## orthorhombic Cs₂OsBr₂F₄ in Fmmm
r2SCAN+rVV10 results
mean Bader atomic volume of cesium: 35.4 Å3
mean Bader atomic volume of osmium: 12.9 Å3
mean Bader atomic volume of bromine: 33.6 Å3
mean Bader atomic volume of fluorine: 15.6 Å3

## orthorhombic LaNi₂Ga₂ in Fddd
DFT (r2SCAN) results
electric field gradient V_zz at La: -4.50 ×10²¹ V/m²
La quadrupolar asymmetry parameter η_Q: 0.91
La quadrupolar coupling constant C_Q (absolute value): 22.4 MHz
max. NQR freq. (La): 4.37 MHz
electric field gradient V_zz at Ni: 4.16 ×10²¹ V/m²
Ni quadrupolar asymmetry parameter η_Q: 0.90

## hexagonal Mg₄Pt₂AlSi in P-6m2
DFT (r2SCAN) results
density of states at the Fermi energy including spin-orbit interaction: 0.16 per eV per atom
cohesive energy including spin-orbit coupling: 3.89 eV/atom

## tetragonal Fe₄PtAl₅ in P4/mmm
r2SCAN with spin–orbit coupling results
m_orb(Pt) for M ∥ c: 0.010 μ_B
orbital moment per Pt atom (M ∥ a): 0.031 μ_B

## CuPt-ordered In₂AsP, P-on-In antisite defect (PIn), site 3a at 0 0 0, in the growth that favours it most
r2SCAN+rVV10 with HSE06 band edges results
E_form (E_F at midgap): 1.34 eV

## monoclinic SrSn₃Te₄ in Pm, start: r²SCAN, carriers: holes
G0W0 from r2SCAN, with spin-orbit coupling where it matters, averaged at 300 K, over all directions results
G₀W₀ mean hole effective mass m_h*: 0.08 mₑ

## orthorhombic Ca₃GeS₄ in Pmm2
DFT (r2SCAN) results
static k value: 51.4

## rhombohedral Nb₃Mo₃AgAl in R3, neutral Nb-on-Ag antisite defect (NbAg), 32-atom cell, from the pure elements
r2SCAN+SOC results
remark: doubtful: it includes the strain energy of another functional's geometry
ΔE_f: -1.30 eV

## orthorhombic LaCoSn₃ in Cmmm
DFT (r2SCAN) results
calculated energy band gap: 0.00 eV

## monoclinic La₂Rh₂Zn in C2/c
DFT (r2SCAN) results
superconducting gap variation across the Fermi surface (r2SCAN, SOC-corrected where applicable): 32 %
clean-limit London penetration depth (r2SCAN, with any spin-orbit correction): 93 nm
intrinsic coherence length ξ_0 (r²SCAN, SOC-corrected where applicable): 271 nm
λ⟨ω²⟩ (r2SCAN, with any SOC correction): 67 meV²
electron-phonon-coupling-weighted log-average phonon energy: 9.4 meV

## orthorhombic Hf₃Rh₅ in Cmmm
DFT (r2SCAN) results
plasma energy ħω_p: 3.39 eV
RMS Fermi velocity: 4.01 ×10⁵ m/s
resistivity–mean free path product (ρλ): 19.0 ×10⁻¹⁶ Ω m²
ω_p,min: 3.26 eV
Drude plasma energy (maximum over directions): 3.55 eV
resistivity–mean free path product along the best axis: 17.4 ×10⁻¹⁶ Ω m²

## SrCl₂ (110) on a trigonal La₂O₃ (0001) substrate
r2SCAN+rVV10 with HSE06 band edges results
valence band offset (SrCl₂ relative to La₂O₃): -1.16 eV
conduction band offset (SrCl₂ relative to La₂O₃): 0.218 eV

## layered Li₂MnO₃, at 300 K
r2SCAN+U results
lattice thermal conductivity κ_L of an individual 100 nm crystallite along the a axis: 8.7 W/mK
single-grain lattice thermal conductivity κ_l (b axis, 100 nm grain): 8.2 W/mK
grain-interior phonon thermal conductivity parallel to c at 100 nm grain size: 5.2 W/mK

## tetragonal Y₅Mg₄Zn in P4/mmm
DFT (r2SCAN) results
mean Bader atomic volume of yttrium: 22.5 Å3
mean Bader atomic volume of magnesium: 30.5 Å3
mean Bader atomic volume of zinc: 32.0 Å3

## Li4Ge2F in Cmmm
DFT (r2SCAN) results
volume per atom: 13.7 Å³ per atom

## Cs2V2TeSSe4 in P1
DFT (r2SCAN) results
lowest q = 0 optical phonon frequency ν_opt (minus sign if imaginary): 32.66 cm-1

## CsCl-type HfNi
PBEsol+DMFT results
maximum long-time d-shell magnetic moment in the paramagnetic phase: 0.079 μ_B
largest unscreened (instantaneous) d-shell local moment: 1.054 μ_B
ratio of the quasiparticle effective mass to the band mass: 1.157

## triclinic C₂₂H₂₄La₂O₁₆ in P-1
hybrid DFT (HSE06) results
calculated minimum direct band gap: 4.73 eV
calculated electronic band gap E_g with SOC included: 4.63 eV

## orthorhombic Ta₂V₃B₆ in Cmmm
DFT (r2SCAN) results
E_f: -0.83 eV/atom

## tetragonal ScZn₂Sb in I4/mmm
r2SCAN+SOC results
volume per atom: 19.4 Å³ per atom

## orthorhombic Ca₄Bi₆O₁₃ in Amm2
DFT (r2SCAN) results
hole Fröhlich coupling constant: 3.52
binding energy of the hole polaron: 158 meV
polaron mass for holes: 3.0 mₑ
average LO phonon energy: 43 meV

## Hf2Zr3N4 in C2/m
DFT (r2SCAN) results
ρ: 9.58 g/cm³
energy relative to the most stable decomposition products: 39 meV/atom
atomization energy per atom: 7.17 eV/atom
total DOS at the Fermi energy: 0.39 per eV per atom

## trigonal BaGaSnH in P3m1, H vacancy (VH)
r2SCAN with HSE06 band edges results
(+/0) defect level above the top of the valence band: 0.36 eV
(+/0) defect level below the bottom of the conduction band: 0.46 eV
(0/−) defect level above the top of the valence band: 0.58 eV
(0/−) defect level below the bottom of the conduction band: 0.24 eV

## hexagonal Zn₄Pd₂GaAl in P-6m2
mBEEF results
calculated energy band gap: 0.00 eV